r²SCAN with HSE06 band edges gives a lanthanum-on-tantalum antisite defect in Ba2LaTaO6 in P21/c (remark: further charges may be stable) an unpaired electron number in the q = -1 state of 1 and an unpaired electron number in the q = -2 state of 0.00.
r²SCAN+rVV10 predicts that Tl3Pu2SbSe6 in C2/m has a VB1–VB2 splitting in the spin channel of the VBM of 0.02 eV.
r²SCAN + spin-orbit coupling gives holes in LiTaO3 in P213 a Seebeck coefficient S at T = 900 K and doping concentration 1e+18 cm⁻³ of 892 uV/K, a Seebeck coefficient S at T = 900 K and doping concentration 1e+19 cm⁻³ of 694 uV/K, a Seebeck coefficient S at T = 900 K and doping concentration 1e+20 cm⁻³ of 495 uV/K and a Seebeck coefficient S at T = 900 K and doping concentration 1e+21 cm⁻³ of 297 uV/K.
r²SCAN+rVV10 gives As2Se3 (010) with a Hf (10-11) overlayer, coincidence cell 2 (remark: this method failed a lab check: work of separation) a work of interfacial separation of 3.13 J m⁻².